compound  symmetry  case  method  remark  n_e − n_o
MgAgCl3  R-3  +4.5% biaxial strain in the (0001) plane, other dimensions held  GGA-PBEsol  doubtful: two programs disagree under PBEsol  -0.122